First-principles data

When tetragonal W₂IrRu in I4/mmm, #139 is calculated with r2SCAN, the cell volume is 118.4 Å³, the number of formula units Z is 2 and the volume per atom is 14.80 Å³.

We ran BLYP on cubic Li₂CuBi in F4̄3m, #216 and found that its cell volume (16 atoms) is 295.0 Å³.

We ran PBEsol on hexagonal Mo₄SiC₂P in P6̄m2, #187 and found that its unit cell volume is 99.90 Å³, its number of atoms in the cell is 8 and its volume per atom is 12.49 Å³.

We ran r2SCAN on LiN in P4/mbm and found that its unit cell volume (8 atoms) is 74.72 Å³.

When tetragonal Na₂ClF in P4/mmm, #123 is calculated with PET-MAD-S 1.6 (machine-learned potential), the volume of the conventional unit cell (4 atoms) is 71.42 Å³.

We ran r2SCAN on tetragonal Be₂SnGeAs₄ in I4̄, #82 and found that its volume of the conventional unit cell is 336.8 Å³, its number of atoms in the cell is 16 and its volume per atom is 21.05 Å³.

When C4H6O2S2 in P-1 is calculated with SevenNet-0+D3(BJ) (machine-learned potential) (remark: doubtful: it relaxed to a cell whose proportions differ from the given one's by over 8%), the cell volume is 297.7 Å³ and the number of formula units Z is 2.

We ran SevenNet-l3i5 (machine-learned potential) on rhombohedral La₂CaSnO₆ in R3̄, #148 and found that its conventional cell volume (hexagonal axes, Z = 3) is 450.3 Å³.

When orthorhombic Ti₃InC in Cmmm, #65 is calculated with r2SCAN, the conventional cell volume (20 atoms) is 315.4 Å³.

When cubic K₃NbSe₄ in I4̄3m, #217 is calculated with r2SCAN, the cell volume V is 520.2 Å³ and the number of formula units Z is 2.

We ran LDA on cubic MnGa₄ in Im3̄m, #229 and found that its volume of the unit cell is 163.9 Å³ and its number of atoms in the cell is 10.

We ran r2SCAN on Y2GeSe in R-3m and found that its cell volume (hexagonal axes, Z = 3) is 301.3 Å³ and its volume per atom is 25.11 Å³.

We ran PBE on hexagonal IrCo₃ in P6̄m2, #187 and found that its unit cell volume is 48.46 Å³ and its number of atoms in the cell is 4.

We ran optPBE-vdW on orthorhombic InGaNBi in Pmn2₁, #31 and found that its volume of the conventional unit cell (8 atoms) is 187.1 Å³ and its volume per atom is 23.39 Å³.

We ran PET-OMAD-S (machine-learned potential) on orthorhombic BaSr₃Cd₄Bi₄S₂ in Amm2, #38 and found that its unit-cell volume is 869.2 Å³, its number of atoms in the cell is 28 and its volume per atom is 31.04 Å³.

We ran r2SCAN on orthorhombic RuPdGeSi in Pmn2₁, #31 and found that its conventional cell volume is 116.9 Å³ and its number of atoms in the cell is 8.